DFT results

We ran r2SCAN on the 99Ru Mössbauer spectrum of VMnRu2 (space group P4/mmm) and found that its Ru IS vs. Ru metal is -0.02 mm/s, its eQV_zz(Ru) is -0.19 mm/s, its electric field gradient Vzz at Ru is -2.46 ×10²¹ V/m² and its ruthenium electric field gradient (EFG) asymmetry parameter is 0.65.
When 99Ru Mössbauer spectroscopy of MgCoRuSn (space group F-43m) is calculated with r2SCAN, the Ru IS vs. Ru metal is -0.55 mm/s, the eQV_zz(Ru) is -0.02 mm/s, the electric field gradient Vzz at Ru is -0.32 ×10²¹ V/m² and the ruthenium electric field gradient (EFG) asymmetry parameter is 0.00.
We ran r2SCAN on 99Ru Mössbauer spectroscopy of Mn3RuPt12 (space group P4/mmm) and found that its Ru IS vs. Ru metal is -0.43 mm/s, its eQV_zz(Ru) is 0.11 mm/s, its electric field gradient Vzz at Ru is 1.44 ×10²¹ V/m² and its ruthenium electric field gradient (EFG) asymmetry parameter is 0.00.
When 99Ru Mössbauer spectroscopy of RuZn2Ga (space group P2_1/m) is calculated with r2SCAN, the Ru IS vs. Ru metal is -0.58 mm/s, the eQV_zz(Ru) is 0.08 mm/s, the electric field gradient Vzz at Ru is 1.04 ×10²¹ V/m² and the ruthenium electric field gradient (EFG) asymmetry parameter is 0.28.
When the 99Ru Mössbauer spectrum of Sc3RuIn3Sn2 (space group P-62m) is calculated with r2SCAN, the Ru IS vs. Ru metal is -0.37 mm/s, the eQV_zz(Ru) is 0.31 mm/s, the electric field gradient Vzz at Ru is 3.98 ×10²¹ V/m² and the ruthenium electric field gradient (EFG) asymmetry parameter is 0.00.
When 99Ru Mössbauer spectroscopy of Sr2AgRuO6 (space group R3) is calculated with r2SCAN, the Ru IS vs. Ru metal is 0.24 mm/s, the eQV_zz(Ru) is -0.09 mm/s, the electric field gradient Vzz at Ru is -1.18 ×10²¹ V/m² and the ruthenium electric field gradient (EFG) asymmetry parameter is 0.00.
We ran r2SCAN on 99Ru Mössbauer spectroscopy of CoRuAl2 (space group P4/mmm) and found that its Ru IS vs. Ru metal is -0.36 mm/s, its eQV_zz(Ru) is -0.08 mm/s, its electric field gradient Vzz at Ru is -1.09 ×10²¹ V/m² and its ruthenium electric field gradient (EFG) asymmetry parameter is 0.93.
We ran r2SCAN on 99Ru Mössbauer spectroscopy of TiRuAl (space group Cmcm) and found that its Ru IS vs. Ru metal is -0.22 mm/s, its eQV_zz(Ru) is 0.05 mm/s, its electric field gradient Vzz at Ru is 0.63 ×10²¹ V/m² and its ruthenium electric field gradient (EFG) asymmetry parameter is 0.18.
When the 99Ru Mössbauer spectrum of CsPbRuBr6 (space group C2) is calculated with r2SCAN+rVV10, the Ru IS vs. Ru metal is -0.71 mm/s, the eQV_zz(Ru) is -1.43 mm/s, the electric field gradient Vzz at Ru is -18.5 ×10²¹ V/m² and the ruthenium electric field gradient (EFG) asymmetry parameter is 0.11.
We ran r2SCAN on the 99Ru Mössbauer spectrum of Eu2RuH6 (space group Fm-3m) and found that its Ru IS vs. Ru metal is -0.18 mm/s and its eQV_zz(Ru) is 0.00 mm/s.
When the 99Ru Mössbauer spectrum of NaRuF5 (space group C2/c) is calculated with r2SCAN, the Ru IS vs. Ru metal is -0.36 mm/s, the eQV_zz(Ru) is -1.22 mm/s, the electric field gradient Vzz at Ru is -15.8 ×10²¹ V/m² and the ruthenium electric field gradient (EFG) asymmetry parameter is 0.54.
We ran r2SCAN on 99Ru Mössbauer spectroscopy of Y2Ru2Sn (space group Immm) and found that its Ru IS vs. Ru metal is 0.04 mm/s, its eQV_zz(Ru) is 0.10 mm/s, its electric field gradient Vzz at Ru is 1.35 ×10²¹ V/m² and its ruthenium electric field gradient (EFG) asymmetry parameter is 0.63.
When 99Ru Mössbauer spectroscopy of ZrRuAl3 (space group Pm-3m) is calculated with r2SCAN, the Ru IS vs. Ru metal is -0.28 mm/s, the eQV_zz(Ru) is 0.26 mm/s, the electric field gradient Vzz at Ru is 3.36 ×10²¹ V/m² and the ruthenium electric field gradient (EFG) asymmetry parameter is 0.00.
We ran r2SCAN on the 99Ru Mössbauer spectrum of La6Ru2Ag (space group C2/m) and found that its Ru IS vs. Ru metal is -0.09 mm/s, its eQV_zz(Ru) is 1.67 mm/s, its electric field gradient Vzz at Ru is 21.6 ×10²¹ V/m² and its ruthenium electric field gradient (EFG) asymmetry parameter is 0.04.
We ran r2SCAN on 99Ru Mössbauer spectroscopy of Y4RuIr (space group P2_1/c) and found that its Ru IS vs. Ru metal is 0.31 mm/s, its eQV_zz(Ru) is -0.59 mm/s, its electric field gradient Vzz at Ru is -7.55 ×10²¹ V/m² and its ruthenium electric field gradient (EFG) asymmetry parameter is 0.10.
We ran r2SCAN on the 99Ru Mössbauer spectrum of ScRu2RhC (space group P4/mmm) and found that its Ru IS vs. Ru metal is -0.32 mm/s, its eQV_zz(Ru) is 0.46 mm/s, its electric field gradient Vzz at Ru is 5.95 ×10²¹ V/m² and its ruthenium electric field gradient (EFG) asymmetry parameter is 0.46.